DFT results

Q: What does r2SCAN+D3 give for cubic InTe (Fm-3m) (remark: the same as its TO mode, since it is a metal in this method)?
A: The LO phonon frequency at Γ is 88.1 1/cm.